First-principles data

BaAl3Si (space group I4mm, #107); GGA-PBEsol (remark: doubtful: two programs disagree under PBEsol); unit cell volume (10 atoms): 218.4 Å³; volume per atom: 21.84 Å³
FePtNi6 (space group P4/mmm); GGA-PBEsol; volume of the unit cell: 89.10 Å³; number of atoms in the cell: 8; volume per atom: 11.14 Å³
MgTe2 (magnesium ditelluride) (space group Pnnm, #58); GGA-PBEsol; cell volume V: 177.0 Å³; number of formula units Z: 2
Sc4Ni8Pt8ZnAu3 (space group Fmm2, #42); r²SCAN; unit cell volume: 1426 Å³; number of formula units Z: 4
AgCu2 (space group Cmcm, #63); r²SCAN; unit cell volume: 161.6 Å³; number of formula units Z: 4; volume per atom: 13.47 Å³
Ir6Pt (space group C2/m); r2SCAN+rVV10; unit cell volume (Z = 2): 199.1 Å³
AlAgSTe (space group Pmm2); GGA-PBEsol; unit cell volume: 94.22 Å³; number of formula units Z: 1
MgHgSe2 (space group P3m1, #156); r2SCAN+rVV10; conventional cell volume: 98.24 Å³; number of atoms in the cell: 4; volume per atom: 24.56 Å³
CsNi16Al10Te2 (space group P4/mmm); r²SCAN; conventional cell volume: 406.6 Å³; number of formula units Z: 1
CsMnCl4 (space group C2/m, #12); r2SCAN+U+rVV10; volume of the conventional unit cell (Z = 4): 710.9 Å³
KTiPBr2 (space group P-6m2, #187); PET-MAD-S 1.6 (machine-learned potential); conventional cell volume (5 atoms): 141.6 Å³
NdSeF (space group P4/nmm); r²SCAN; cell volume V: 115.9 Å³; number of formula units Z: 2
Au8Zn2Ga (space group C2/m, #12); SOGGA11; conventional cell volume: 371.0 Å³; number of atoms in the cell: 22
CaAl2ZrO6 (space group P4/mmm, #123); r²SCAN; cell volume: 97.21 Å³; number of formula units Z: 1
Ga4AsSb3 (space group I-42m, #121); CAM-B3LYP; unit cell volume (16 atoms): 434.6 Å³; volume per atom: 27.16 Å³
ScTe3 (space group P21/m, #11); r2SCAN+D4; conventional cell volume: 241.7 Å³; number of atoms in the cell: 8